Calculated properties

formula  space group  case  theory  remark  result
orthorhombic Co₇Ni₃  No. 38  Hᵢ  DFT (r2SCAN)  -  binding energy of one added H atom -0.27 eV; volume that one added H atom takes up 2.0 Å³
orthorhombic Ba₂Fe₆O₁₁  No. 58  Hᵢ  r2SCAN+U  -  binding energy of one added H atom 0.13 eV; volume that one added H atom takes up 4.7 Å³; change of the cell's net moment with one H atom added 1 μB
tetragonal LaNiB  No. 129  Hᵢ  DFT (r2SCAN)  in a cell of 24 atoms  binding energy of one added H atom 0.69 eV; volume that one added H atom takes up -2.6 Å³
orthorhombic Y₇NiPd₂  No. 36  Hᵢ  DFT (r2SCAN)  -  binding energy of one added H atom 1.01 eV; volume that one added H atom takes up 1.7 Å³; change of the cell's net moment with one H atom added -1.06 μB